Calculated properties

## hexagonal AgScGa (space group P63/mmc, No. 194)
PET-OMat-S (machine-learned potential) results
unit cell volume: 112.1 Å³
number of formula units Z: 2

## hexagonal Lu5Sn3 (space group P63/mcm, No. 193)
revPBE+D3 results
unit cell volume: 405.9 Å³
number of atoms in the cell: 16